DFT results

crystal & space group & method & volume of the unit cell [Å³] & number of atoms in the cell \\
\hline
tetragonal magnesium dichloride & No. 122 & PET-OMat-S (machine-learned potential) & 399.9 & 12 \\